DFT results

- O12 Pt2 Ru3 Zn1 [Cmm2]: r2SCAN meta-GGA volume of the unit cell 382.7 Å³, number of formula units Z 2
- MgPt6Sb [P4/mmm]: r2SCAN meta-GGA volume of the unit cell (Z = 1) 126.4 Å³
- Mn1 Sn2 Ti1 Y1 [I-4m2]: MACE-MPA-0 (machine-learned potential) volume of the unit cell 219.8 Å³, number of atoms in the cell 10
- Cu4 Mo5 O17 [P-1]: r2SCAN meta-GGA volume of the unit cell (Z = 2) 624.5 Å³, volume per atom 12.01 Å³
- Al1 N5 Zr4 [R-3m]: DFT (PBEsol) volume of the unit cell (hexagonal axes) 336.2 Å³, number of formula units Z 3
- Ir1 O4 Ti1 [Cmmm]: DFT (PBE) volume of the unit cell 130.3 Å³, number of formula units Z 2
- FeV3S4Cl4 [Cc]: r²SCAN+rVV10 volume of the unit cell (Z = 4) 949.4 Å³
- MnS2 [Pnnm]: r²SCAN+rVV10 volume of the unit cell (Z = 2) 103.0 Å³